Calculated properties

1. Y3TaO7 [Cmcm]: r²SCAN E_f -3.71 eV/atom
2. TiTaCN [P31m]: PET-OMat-S (machine-learned potential) E_f -0.75 eV/atom
3. Ti4Au4AlTl3 [P-43m]: GGA-PBEsol E_f -0.18 eV/atom
4. MgIn3AsSe4 [R3m]: r2SCAN+rVV10 E_f -0.75 eV/atom
5. Pb4Bi3Fe2Cr3O16 [P3m1]: r2SCAN+U E_f -1.56 eV/atom
6. RbLiCdO2 [C2/m]: r²SCAN E_f -1.47 eV/atom
7. ThCoBN [P4/nmm]: r²SCAN E_f -1.07 eV/atom
8. Sc4Rh7Ge6 [Im-3m]: r²SCAN E_f -0.98 eV/atom
9. Cu3Ag3PbSn3Si6P12 [R3m]: r²SCAN E_f -0.14 eV/atom
10. Hf2TiRh [P4/mmm]: PET-OMat-S (machine-learned potential) E_f -0.44 eV/atom
11. Rh2InSi2 [I4/mmm]: r²SCAN E_f -0.62 eV/atom
12. ordered Sn0.375Ge0.625S [Cm], ordered, space group Cm, 25% unlike pairs: r²SCAN (remark: doubtful: it includes the strain energy of another functional's geometry) E_f -0.23 eV/atom
13. SrAgAu [Pnma]: r²SCAN E_f -0.58 eV/atom
14. Y2CuIn [P4/mmm]: r²SCAN E_f -0.44 eV/atom
15. Y6TeS12 [R-3]: GGA-PBEsol E_f -1.65 eV/atom
16. DyNiSb [F-43m]: r2SCAN0 E_f -1.11 eV/atom
17. Mn3RhPt4 [Cmmm]: r²SCAN E_f -0.58 eV/atom
18. InTi3N3 [P4/nmm]: r2SCAN+rVV10 E_f -1.64 eV/atom
19. Ti2Ru4RhAl3 [P4mm]: PET-OMat-S (machine-learned potential) E_f -0.78 eV/atom
20. AlSe [C2/m]: r2SCAN+rVV10 E_f -0.76 eV/atom
21. LaGa0.875Ti0.125O3 [Pnma], random alloy: r2SCAN+U E_f -3.12 eV/atom
22. Y3Ag [Immm]: r²SCAN E_f -0.10 eV/atom
23. C6H8N6 [C2/c]: r2SCAN+rVV10 E_f -0.01 eV/atom
24. Ti5Ir4Cu [P4/mmm]: r²SCAN E_f -0.72 eV/atom
25. RuAsS [P21]: r2SCAN+rVV10 E_f -0.48 eV/atom
26. AuAlIn [Fm-3m], random alloy: r²SCAN E_f -0.34 eV/atom
27. Ca4Ir2InGaN2 [I4/mmm]: r2SCAN+SOC E_f -0.64 eV/atom
28. SrPtAuBi2 [P21/m]: r2SCAN+rVV10 E_f -0.53 eV/atom
29. KCu2TaS4 [Ama2]: r²SCAN E_f -1.01 eV/atom
30. Ni9Se8 [Fm-3m]: r²SCAN E_f -0.31 eV/atom
31. ZrAu2Al2 [P4/nmm]: GGA-PBEsol E_f -0.53 eV/atom
32. GdOH [R-3m]: MACE-MPA-0 (machine-learned potential) E_f -2.35 eV/atom